- Zr<sub>3</sub>O (space group No. 167): BEEF-vdW mean density of states in a window of roughly ±0.2 eV centred on E<sub>F</sub> 0.445 states/eV per atom
- La<sub>2</sub>Ni<sub>3</sub>Ge (space group No. 187): DFT-PBEsol mean density of states in a window of roughly ±0.2 eV centred on E<sub>F</sub> 0.669 states/eV per atom, modulus of rigidity (Hill average) 28.06 GPa, aggregate Young's modulus Y (VRH) 76.76 GPa, elastic modulus C<sub>11</sub> 148.7 GPa, elastic modulus C<sub>12</sub> 102.8 GPa, elastic modulus C<sub>13</sub> 67.99 GPa
- Sr<sub>2</sub>HfMoO<sub>6</sub> (space group No. 225): DFT (LDA) mean density of states in a window of roughly ±0.2 eV centred on E<sub>F</sub> 0.382 states/eV per atom
- orthorhombic copper germanide, ε<sub>biax</sub> = -0.75% in the (001) plane: DFT-PBEsol mean density of states in a window of roughly ±0.2 eV centred on E<sub>F</sub> 0.281 states/eV per atom, strain energy E<sub>s</sub> 0.893 meV atom⁻¹, avg. in-plane stress (+ = tension) -1.437 GPa